Crystal; Symmetry; Functional; Result
Zr3NbC2N2; P-6m2; PBEsol; "unit cell volume 94.34 Å³; number of atoms in the cell 8"
Si3Sn; R3m; GFN1-xTB (tight binding); unit cell volume (hexagonal axes, 12 atoms) 289.4 Å³
Mn6PbGe; P-6m2; PBEsol; unit cell volume (Z = 1) 102.6 Å³
RbKLiTiOF5; Imm2; r²SCAN; "unit cell volume 268.9 Å³; number of formula units Z 2"
Mn2N3P; Cmc2_1; r²SCAN; "unit cell volume (Z = 4) 263.3 Å³; volume per atom 10.97 Å³"
DyIrSi3; I4mm; r²SCAN; "unit cell volume 169.6 Å³; number of formula units Z 2; volume per atom 16.96 Å³"
Cd6Eu11Sb12; C2/m; r2SCAN+rVV10; "unit cell volume (Z = 2) 1749 Å³; volume per atom 30.16 Å³"
N3Na3U; Pm-3m; PBE; "unit cell volume 99.54 Å³; number of atoms in the cell 7"
Ba2SiSnZn2; P-6m2; r²SCAN; "unit cell volume 176.4 Å³; number of atoms in the cell 6"
Au3Na2; Immm; PET-MAD-S 1.6 (machine-learned potential); "unit cell volume 225.3 Å³; number of atoms in the cell 10"
AgAu2Cs4Cu; Pmm2; AM05; "unit cell volume 311.3 Å³; number of atoms in the cell 8; volume per atom 38.91 Å³"
YAB (YAl3(BO3)4); R32; r²SCAN; "unit cell volume (hexagonal axes, 60 atoms) 539.4 Å³; volume per atom 8.990 Å³"
Hf3SnO8; I-42m; PBEsol; "unit cell volume 266.9 Å³; number of formula units Z 2"
Ag3Au3In5Pd; P3m1; HSE06; "unit cell volume 262.9 Å³; number of atoms in the cell 12"
CaMg2Sb2; C2/m; PET-OMAD-S (machine-learned potential); "unit cell volume 276.9 Å³; number of atoms in the cell 10"
ClH2La; R-3m; r2SCAN+rVV10; "unit cell volume (hexagonal axes) 413.9 Å³; number of atoms in the cell 24"
Hf3O8Zr; Amm2; PBE; "unit cell volume 274.4 Å³; number of formula units Z 2"
C18H10F2N2O; P-1; r2SCAN+rVV10; "unit cell volume 660.7 Å³; number of atoms in the cell 66; volume per atom 10.01 Å³"
IrMg2Pt9; P4/mmm; r²SCAN; "unit cell volume (Z = 1) 181.4 Å³; volume per atom 15.12 Å³"
Cd5PbSeTe5; P3m1; MACE-MPA-0 (machine-learned potential); "unit cell volume 451.5 Å³; number of formula units Z 1"
monoclinic C5Nb6; C2/m; r²SCAN; unit cell volume (Z = 2) 269.1 Å³
Br4PdPt; R3m; HSE06+D3; unit cell volume (hexagonal axes, 54 atoms) 1400 Å³
Ba3FeGe5O14; P1; PBE+U; "unit cell volume (23 atoms) 347.1 Å³; volume per atom 15.09 Å³"
cubic perovskite KNbO3; -; MACE-MPA-0 (machine-learned potential); "unit cell volume 66.77 Å³; number of atoms in the cell 5"